First-principles data

Crystal & Space group & Case & Theory & Remark & Result \\
\hline
monolayer PdSe2 on 1T-TaSe2 & - & - & r²SCAN+rVV10 with HSE06 band edges & this method failed a lab check: a barrier's change between two contacts, against spectra & barrier height Φ_Bn 1.23 eV; barrier height Φ_Bp 1.02 eV \\
HgGd2S4 & I-42d & - & r2SCAN & - & maximum local magnetic moment 6.96 μ_B; saturation magnetisation μ_0M_s 0.00 T; ferromagnetic stabilization energy relative to the lowest competing magnetic order -1 meV per magnetic atom \\
BaIr2F12 & P-1 & - & r²SCAN+rVV10 & - & single-crystal elastic constant C11 58.0 GPa; single-crystal elastic constant C12 18.3 GPa; single-crystal elastic constant C13 18.2 GPa; single-crystal elastic constant C22 46.6 GPa; single-crystal elastic constant C23 17.1 GPa; single-crystal elastic constant C33 45.2 GPa \\
Cd5Se4S & P3m1 & - & a fit to the RPA's screening (on r²SCAN's bands) & - & inverse screening radius 1.17 Å⁻¹ \\
NH4Gd(C2O4)2·H2O & P2/c & - & r²SCAN+rVV10 shifted to the HSE06 gap & - & energy at which direct absorption first reaches 1 per micrometre 5.41 eV; computed E_onset − E_g 0.52 eV; energy at which direct absorption first reaches 10 per micrometre 6.09 eV; absorption coefficient at 589 nm from direct transitions 0.00 per μm; theoretical maximum power conversion efficiency of a 0.5 μm thick solar cell from direct absorption 0.0 % \\
Al2ZnRh4Fe & P4/mmm & - & r2SCAN & - & Fe-3d N(E_F) per eV per Fe atom 0.21; Rh-4d N(E_F) per eV per Rh atom 0.15; Zn-3d N(E_F) per eV per Zn atom 0.010; Al-3p N(E_F) per eV per Al atom 0.097 \\
FeMg14Y & Amm2 & - & r2SCAN & - & electronic DOS at the Fermi energy 0.47 per eV per atom \\
CrRb2F6 & Fm-3m & - & r²SCAN+U & - & hull distance 8 meV per atom; ρ 3.66 g/cm³ \\
LiTi3NbP6O24 & R3 & - & r2SCAN & - & Nb quadrupolar coupling constant C_Q (absolute value) 4.42 MHz; highest Nb NQR frequency 0.737 MHz \\
Ir7Ni & Fm-3m & (211) surface plane & r2SCAN & - & surface formation energy 2.90 J/m² \\
cobalt rhodite & Fd-3m & - & r²SCAN+U & - & volume per atom 11.1 Å³ per atom \\
BaMgAg2In & I-4m2 & - & r2SCAN & - & single-crystal elastic constant C11 53.2 GPa; single-crystal elastic constant C12 39.1 GPa; single-crystal elastic constant C13 38.5 GPa; single-crystal elastic constant C33 62.6 GPa; single-crystal elastic constant C44 20.5 GPa; single-crystal elastic constant C66 10.8 GPa \\
Al4CuCoIr2 & C222 & - & PET-OMat-S (machine-learned potential) & - & heat of formation -0.60 eV atom⁻¹ \\
Ga6Au2Ba & P4/mmm & - & r2SCAN & - & n(Ba 5p) per atom summed over filled states 5.9; DOS-weighted average of E − E_F over occupied Ba 5p states -13.60 eV; n(Au 5d) per atom summed over filled states 9.6; DOS-weighted average of E − E_F over occupied Au 5d states -5.01 eV; n(Ga 4s) per atom summed over filled states 1.3; DOS-weighted average of E − E_F over occupied Ga 4s states -5.62 eV \\
ThRh3(110) on TlBr(110) & - & - & r²SCAN+rVV10 & - & minimum interfacial distance 2.51 Å; interface dipole 0.0605 eV \\
GaGd3O6 & Cmc2_1 & (110) surface plane, O termination above Gd, O and Ga, from the bulk band edges & r2SCAN & - & surface ionization energy 5.42 eV \\